Calculated properties

Compound & Space group & System & Method & Remark & Result \\
\hline
cubic FeMoNbTa & F$\bar{4}$3m, #216 & - & DFT (r2SCAN) & - & 5d orbital population per Ta atom (occupied states) 3.9; E$_F$-referenced center of mass of the occupied Ta 5d partial DOS -2.48 eV; 4d orbital population per Nb atom (occupied states) 4.2; E$_F$-referenced center of mass of the occupied Nb 4d partial DOS -2.53 eV; 4d orbital population per Mo atom (occupied states) 5.4; E$_F$-referenced center of mass of the occupied Mo 4d partial DOS -2.32 eV \\
YOF & Pnma & S on F's site, in the growth that favours it most & r2SCAN with HSE06 band edges & further charges may be stable & formation energy at the VBM for charge state +3 -2.48 eV; formation energy at the VBM for charge state 0 2.67 eV; formation energy at the VBM for charge state -1 4.59 eV \\
orthorhombic TiSi$_3$C$_4$ & Pmm2, #25 & (001)-plane biaxial strain: +1% & DFT (PBEsol) & - & static relative permittivity 15.1 \\
rhombohedral V$_2$CrGaO$_6$ & R3, #146 & - & r2SCAN+U & - & barrier height for polarisation switching, upper bound 239 meV per atom \\